DFT results

## MnCrSe4 in C2/m
HSE06 results
calculated electronic band gap: 0.00 eV

## RuIr2Co in Pmmm, spins parallel
BEEF-vdW results
remark: doubtful
magnetization M: 0.34 Bohr magnetons per atom

## KS<sub>6</sub>SbTe<sub>2</sub> in R3
r²SCAN+rVV10 results
energy above hull (E<sub>hull</sub>): 59 meV atom⁻¹
cohesive energy: 3.01 eV per atom
volumetric mass density: 3.53 g/cm^3
ΔE<sub>f</sub> with SOC: -0.282 eV per atom

## L12 AgCu<sub>3</sub> in Pm-3m
PET-MAD-S 1.6 (machine-learned potential) results
modulus of rigidity (Hill average): 45.08 GPa
Hill-averaged Young's modulus: 120.4 GPa
C<sub>11</sub>: 154.9 GPa
C<sub>12</sub>: 105.3 GPa
C<sub>44</sub>: 67.20 GPa
Voigt-Reuss-Hill Poisson ratio ν<sub>VRH</sub>: 0.335

## AsMnNa in P4/nmm, at T = 600 K
r2SCAN results
lattice thermal conductivity along the a axis: 2.5 W/(m·K)
κ<sub>L</sub> along b: 2.5 W/(m·K)
κ<sub>lat</sub> (c axis): 1.2 W/(m·K)

## InSe<sub>4</sub>Sn<sub>2</sub> in I-42d
r²SCAN+rVV10 results
remark: metallic, and in good metals electrons carry most of the heat
ratio of bulk modulus to shear modulus: 2.24
v<sub>l</sub>: 3.21 km s⁻¹
transverse sound velocity: 1.70 km s⁻¹
average acoustic velocity: 1.90 km s⁻¹
Debye temperature: 186 K
minimum lattice thermal conductivity: 0.40 W/(m·K)

## LiCeYS4 in Imma
HSE06 results
calculated lowest direct bandgap: 2.32 eV
bandgap calculated with spin–orbit coupling (SOC): 2.20 eV

## Br<sub>5</sub>K<sub>2</sub>LiSr in Cmc2<sub>1</sub>
HSE06 results
calculated electronic band gap: 5.54 eV